Task: estimate the DFT (r2SCAN) result for HfZnO$_3$ (Imma, no. 74).
Answer: net magnetic moment per formula unit 0.00 μB